Simulation summary

Ga2AlP2As [P3m1] by GGA-PBE => unit cell volume (6 atoms) 132.2 Å³, volume per atom 22.03 Å³
hcp iridium [P63/mmc] by LDA => unit cell volume 28.09 Å³, number of atoms in the cell 2